Calculated properties

When GdRbSeS [#160] is calculated with r2SCAN+rVV10, the electron mass (in the ab plane) is 0.59 m_e and the electron mass (along c) is 0.77 m_e.
We ran r2SCAN+rVV10 on amorphous Al91Zr9 oxynitride with 41% N (remark: a learned potential made the glass; this method failed its lab check; its conductivities tend to be low) and found that its Allen-Feldman thermal conductivity (100 K) is 0.527 W/(m K), its Allen-Feldman thermal conductivity (150 K) is 0.848 W/(m K), its Allen-Feldman thermal conductivity (200 K) is 1.09 W/(m K), its Allen-Feldman thermal conductivity (250 K) is 1.27 W/(m K), its Allen-Feldman thermal conductivity (400 K) is 1.58 W/(m K) and its Allen-Feldman thermal conductivity (500 K) is 1.67 W/(m K).